HfSnO4 (#30) | r²SCAN+D3(BJ)-ATM (remark: doubtful: it includes the strain energy of another functional's geometry) | energy of mixing from SnO2 and HfO2 in the Pbcn structure 14.29 meV/atom